optPBE-vdW gives Au2ZnGeS3Te [Cm] a volume of 24.6 Å³/atom.